First-principles data

Ca-Au-Zn compound Ca₂Au₂Zn [Immm, No. 71] | r²SCAN | visible light transmittance of a 10 nm film 47 % | spectral width of the hyperbolic regime 0.00 eV | average interband ε₂ between 800 and 2500 nm 40